Computed values

HfV2Mn [Immm] by PET-OMat-S (machine-learned potential) → volume of the conventional unit cell 117.7 Å³, number of formula units Z 2, volume per atom 14.71 Å³